DFT results

Q: What does HSE give for a (10$\bar{1}$0) slab of MgLaIr$_{2}$Ge$_{2}$ in P$\bar{3}$m1, no. 164 (3.7 Å thin film)?
A: The calculated band gap is 0.00 eV.

Task: estimate the r²SCAN result for SrAlSiN$_{3}$ in P2$_{1}$, no. 4.
Answer: field gradient Vzz (Sr) -3.68 ×10²¹ V/m², field gradient's asymmetry (Sr) 0.44, quadrupole coupling size (Sr) 27.2 MHz, highest NQR line (Sr) 4.45 MHz, field gradient Vzz (Al) 1.28 ×10²¹ V/m² and field gradient's asymmetry (Al) 0.65

Q: What does r2SCAN + spin-orbit coupling give for Pd$_{6}$PtCu$_{2}$ in P4$_{2}$/mnm, no. 136?
A: The magnetic anisotropy constant is -0.36 MJ/m³, the magnetic anisotropy energy is -0.041 meV per magnetic atom and the spin magnetisation is 0.17 T.

Task: estimate the r²SCAN result for BeAl2SiN4 in Pc.
Answer: net moment 0.00 μB/atom

Task: estimate the r²SCAN result for Sc$_{3}$Au$_{2}$Zn$_{9}$ in Immm, no. 71.
Answer: permittivity at 633 nm (ε1) -10 and permittivity at 633 nm (ε2) 13

Task: estimate the HSE result for Rb3Ca2UTe6 in C2/m, monoclinic.
Answer: calculated band gap 1.59 eV

Q: What does r2SCAN+rVV10 give for Fr2ZnS2 in Ibam?
A: The distance to the next valence band is 0.01 eV.

Task: estimate the r2SCAN shifted to the HSE06 gap result for Eu2ScSbO6 in Fm-3m.
Answer: refractive index at long wavelengths 2.00, electronic permittivity 4.01, refractive index at 589 nm 2.06, Abbe number 20, onset of direct absorption at 1 per μm 3.31 eV and calculated onset above band gap 0.34 eV